* Ag2CuSn (Pmm2): PBE unit-cell volume 143.3 Å³, number of atoms in the cell 8
* BaAuAgSnGe (C2, #5): HSE06 unit-cell volume (10 atoms) 248.1 Å³
* Hg<sub>4</sub>Se<sub>3</sub>S (P3<sub>2</sub>21, #154): r²SCAN unit-cell volume 656.6 Å³, number of atoms in the cell 24
* BaLiTeF (P4/nmm, #129): PBEsol unit-cell volume 191.9 Å³, number of formula units Z 2
* PtPd<sub>2</sub>Si<sub>2</sub> (P4/mbm, #127): MACE-MPA-0 (machine-learned potential) unit-cell volume 148.2 Å³, number of atoms in the cell 10, volume per atom 14.82 Å³
* ZrPtCoZn (I-4m2, #119): r²SCAN unit-cell volume (Z = 2) 123.3 Å³, volume per atom 15.41 Å³
* rock-salt scandium(III) nitride (Fm-3m, #225): optB88-vdW unit-cell volume 91.34 Å³, number of formula units Z 4
* Cs<sub>2</sub>WO<sub>2</sub>S<sub>2</sub> (C2/c, #15): PBEsol unit-cell volume (Z = 4) 795.3 Å³
* SnSi<sub>5</sub> (Cmc2<sub>1</sub>, #36): r²SCAN unit-cell volume (24 atoms) 569.0 Å³, volume per atom 23.71 Å³
* Ta4As3P (C2): PET-MAD-S 1.6 (machine-learned potential) unit-cell volume 270.4 Å³, number of atoms in the cell 16
* Ti<sub>3</sub>HfCN<sub>3</sub> (P4mm, #99): SevenNet-l3i5 (machine-learned potential) unit-cell volume 83.20 Å³, number of formula units Z 1
* Ti<sub>4</sub>FeNi (P4/mmm, #123): AM05 unit-cell volume 83.05 Å³, number of atoms in the cell 6
* Fe5Ni7 (Cmmm): PBEsol unit-cell volume (24 atoms) 257.1 Å³
* Ag3Cl2F (I4/mmm): PBE unit-cell volume (12 atoms) 242.7 Å³
* Lu5Sc3C6 (P1): PET-OMat-S (machine-learned potential) unit-cell volume (14 atoms) 212.9 Å³
* chalcopyrite GaAlN<sub>2</sub>: r2SCAN+rVV10 unit-cell volume (16 atoms) 173.4 Å³